{"formula": "Cs₂HfBi₂ intermetallic", "sg": "Ibam", "xc": "r2SCAN+rVV10", "volume per atom [Å^3/atom]": 47.7}